Computed values

Q: What does vdW-DF-cx give for La5Si3 [I4/mcm]?
A: The net moment per formula unit is 0.00 μB.

Q: What does r2SCAN give for Zn8Si18O41(BO3)2 [P1]?
A: The total magnetic moment is 0.00 μB/formula unit.

Q: What does r2SCAN+rVV10 give for Na3SbO [Cm]?
A: The total spin moment per formula unit is 0.00 μB.

Task: estimate the r2SCAN+rVV10 result for Cu2Si2S5 [Cmc2_1].
Answer: net moment 0.00 μB/formula unit

Task: estimate the r2SCAN result for Li2MgPd2 [I4/mmm].
Answer: magnetic moment per formula unit 0.00 μB

Task: estimate the r2SCAN result for Hf5VFe4 [P4/mmm].
Answer: total magnetic moment per formula unit 0.15 μB

Q: What does r2SCAN+rVV10 give for CsNaTiSe3 [Cmcm]?
A: The magnetic moment is 0.00 μB/formula unit.

Q: What does r2SCAN give for YThMn4Ge4 [P4/mmm]?
A: The total spin moment per formula unit is 0.00 μB.

Task: estimate the HSE06 result for GeSeCl2 [Pna2_1].
Answer: net moment per formula unit 0.00 μB

Q: What does r2SCAN+rVV10 give for InSn2Cl5 [I4/mcm]?
A: The magnetic moment per formula unit is 0.00 μB.

Q: What does r2SCAN give for CaCuVO4 [Cmcm]?
A: The magnetic moment is 0.00 μB per formula unit.

Task: estimate the r2SCAN+rVV10 result for Ni3PdSb3 [C2/c].
Answer: net moment per formula unit 0.00 μB

Q: What does r2SCAN give for InB3O6 [Ibam]?
A: The net magnetic moment is 0.00 μB per formula unit.

Task: estimate the PBEsol result for Ti3Nb2Mn6Al [P-3m1].
Answer: net moment 0.00 μB/formula unit

Task: estimate the r2SCAN result for KInGe2O6 [C2/c].
Answer: total spin moment 0.00 μB per formula unit

Task: estimate the r2SCAN result for Cr2Mn4Ga3N3 [C2/c].
Answer: magnetic moment 0.00 μB per formula unit

Task: estimate the PBEsol result for CsErSe4 [P4/nbm] (remark: not the ground state).
Answer: magnetic moment 2.71 μB per formula unit

Task: estimate the PBEsol+SOC result for MnSb2 [I4/mcm] (remark: other calculations of this phase find no net moment).
Answer: net magnetic moment 3.09 μB per formula unit

Q: What does r2SCAN+rVV10 give for CsNaC14Bi6 [P6]?
A: The magnetic moment is 0.00 μB per formula unit.

Task: estimate the HSE06 result for FeRuAu2O8 [I-4] (remark: another spin order may be lower).
Answer: magnetic moment per formula unit 1.12 μB

Task: estimate the HISS result for Nb4W2CoCu [R-3m] (remark: another spin order may be lower).
Answer: net magnetic moment 1.47 μB per formula unit

Q: What does r2SCAN give for Bi25VO40 [C2]?
A: The total magnetic moment is 0.00 μB per formula unit.

Q: What does r2SCAN give for chalcopyrite MgSiN2 [I-42d]?
A: The net moment is 0.00 μB/formula unit.

Q: What does r2SCAN+U+rVV10 give for CeMnInCl6 [P-31c]?
A: The total magnetic moment per formula unit is 6.00 μB.

Task: estimate the LAK result for FeTe2 [P-3m1] (remark: not the ground state).
Answer: total spin moment 2.21 μB/formula unit

Q: What does LDA give for TiGe2 [Cmcm]?
A: The magnetic moment per formula unit is 0.00 μB.

Task: estimate the r2SCAN+rVV10 result for B9O13Cl [P2_1].
Answer: magnetic moment per formula unit 0.00 μB

Q: What does r2SCAN+rVV10 give for Hg3As4O12I2 [P-1]?
A: The magnetic moment per formula unit is 0.00 μB.

Task: estimate the r2SCAN+U result for Bi2CoO5 [Cmc2_1].
Answer: net magnetic moment 0.00 μB per formula unit

Q: What does r2SCAN+rVV10 give for TiCuSi [Pnma]?
A: The magnetic moment is 0.00 μB/formula unit.

Task: estimate the r2SCAN result for CoRu3As8 [P2/m].
Answer: net moment per formula unit 0.00 μB

Task: estimate the r2SCAN result for MnPdGe [Pnma].
Answer: net magnetic moment 0.00 μB/formula unit